MgHgSe₂ in P-4m2, no. 115; LDA; cell volume 107.5 Å³; number of formula units Z 1
Pb2NbTaO6 in P4/mmm; SevenNet-0 (machine-learned potential); cell volume 137.7 Å³; number of formula units Z 1; volume per atom 13.77 Å³
K₂SnBr₆ in P1, no. 1; PBEsol; cell volume 677.5 Å³; number of atoms in the cell 18; volume per atom 37.64 Å³
Ba5As2PO in Cmc21; r2SCAN+rVV10; cell volume 1128 Å³; number of formula units Z 4; volume per atom 31.32 Å³
SrFeO₄ in I4₁/amd, no. 141; r²SCAN; cell volume (24 atoms) 367.2 Å³; volume per atom 15.30 Å³
Sb4SiS8 in F-43m; r2SCAN+rVV10; cell volume (Z = 4) 1322 Å³; volume per atom 25.43 Å³
rock-salt LiCl in Fm-3m; LDA; cell volume (8 atoms) 123.2 Å³
BiSb₃Se₆ in Cm, no. 8; rVV10; cell volume (20 atoms) 587.0 Å³; volume per atom 29.35 Å³
Al₂Hf₃N₅ in P3m1, no. 156; r²SCAN; cell volume (10 atoms) 130.9 Å³
Au2GeTe3 in Imm2; r2SCAN+rVV10; cell volume (12 atoms) 359.0 Å³
V4CoP in P4/mcc; PBE; cell volume (12 atoms) 152.4 Å³; volume per atom 12.70 Å³
B3 AgBr; SevenNet-0 (machine-learned potential); cell volume 251.9 Å³; number of formula units Z 4
Zr₃Pb in Pm-3m, no. 221; r2SCAN+rVV10; cell volume 90.32 Å³; number of atoms in the cell 4; volume per atom 22.58 Å³
SrMgIn₂ in Fm-3m, no. 225; mBEEF; cell volume (Z = 4) 446.7 Å³; volume per atom 27.92 Å³
MgZnO₂ in R3m, no. 160; PET-OMAD-S (machine-learned potential); cell volume (hexagonal axes) 142.5 Å³; number of formula units Z 3
Na₄AgF₄Br in Cm, no. 8; HSE06; cell volume 331.4 Å³; number of atoms in the cell 20